[r2SCAN] NaCl-type tin antimonide: net moment per formula unit = 0.00 μB
[PBE] trigonal VSnSe4 in P-3m1 (remark: another spin order may be lower): total spin moment = 1.13 μB/formula unit
[r2SCAN+rVV10] orthorhombic Ba2SnSe3F2 in Pnma: total magnetic moment = 0.00 μB per formula unit
[mBJ] gamma-HMnO2: net moment per formula unit = 0.00 μB
[HSE06] trigonal Fe2TcO5 in P-3c1: M_tot per f.u. = 0.00 μ_B
[r2SCAN] NiCoS4 in P21/c: M_tot per f.u. = 1.00 μ_B
[r2SCAN] L10 FeNi in P4/mmm: magnetic moment = 3.5 μB/formula unit
[BEEF-vdW] Magnéli phase V5O9 in P-1: total spin moment = 7.0 μB per formula unit